DFT results

At the r²SCAN+rVV10 shifted to the HSE06 gap level, C12H4O2S5 [P-1] shows a calculated onset above band gap of 0.42 eV, an onset of direct absorption at 10 per μm of 2.45 eV, a direct absorption at 589 nm of 0.17 per μm and an efficiency of an ideal solar cell 0.5 μm thick by direct absorption of 13.7 %. According to r²SCAN+rVV10 with HSE06 band edges, P42/mnm ZnF2(110) on F-43m ErNiSb(110) (remark: 4f levels left out) has a valence offset (film less substrate) of -5.07 eV and a conduction offset (film less substrate) of 0.688 eV.